Calculated properties

Cs$_{3}$Cd$_{2}$InBr$_{8}$ (cesium cadmium indium bromide) (P$\bar{3}$m1) | r²SCAN+rVV10 | V$_{zz}$(Cd) -7.57 ×10²¹ V/m² | Cd quadrupolar asymmetry parameter η$_{Q}$ 0.00 | V$_{zz}$(In) -2.36 ×10²¹ V/m² | In quadrupolar asymmetry parameter η$_{Q}$ 0.00 | In quadrupolar coupling magnitude 44.0 MHz | highest nuclear quadrupole resonance frequency of indium 7.33 MHz